Calculated properties

Crystal & Symmetry & System & Functional & Seebeck coefficient at 900 K (doping 1e+18 per cm³) [μV/K] & Seebeck coefficient at 900 K (doping 1e+19 per cm³) [μV/K] & Seebeck coefficient at 900 K (doping 1e+20 per cm³) [μV/K] & Seebeck coefficient at 900 K (doping 1e+21 per cm³) [μV/K] \\
\hline
H$_5$K$_3$Zn & No. 140 & conduction-band electrons & r2SCAN + SOC & -706 & -507 & -311 & -130 \\